Within r2SCAN, Ge3Sb3Ti10 (P-62m, #189) is found to have a total magnetic moment of 1.78 μB per formula unit.